First-principles data

crystal; symmetry; functional; spin moment at the Zr site [μ_B]
ZrAu₂; I4/mmm; LAK; 0.23